GdNi4P2 (P42/mnm) by r2SCAN -> magnetic moment per formula unit 0.00 μB
Sr2BN2F (Pnma) by r²SCAN+rVV10 -> net moment per formula unit 0.00 μB